Computed values

HSE06 gives tetragonal Cu2CdO4 in I4_1/a, no. 88 (+3% biaxial strain in the (001) plane) a strain along the (001) plane normal of -2.399 %.
r2SCAN predicts that Zr3AgZn2 in P4/mmm (+1.6% biaxial strain in the (001) plane) has a strain along the (001) plane normal of -2.355 %.
r2SCAN predicts that tetragonal Hf8NiCo3 in P4/mmm, no. 123 (+2.25% biaxial strain in the (001) plane) has a strain along the (001) plane normal of -2.693 %.
HSE06 gives tetragonal Al4NPAs2 in P-42m, no. 111 (+2% biaxial strain in the (001) plane) a strain along the (001) plane normal of -1.979 %.